Formula	Symmetry	Functional	DOS within ~0.2 eV of EF [states/eV per atom]
cubic ordered Hf0.75Ti0.25N	Pm-3m	r²SCAN	0.367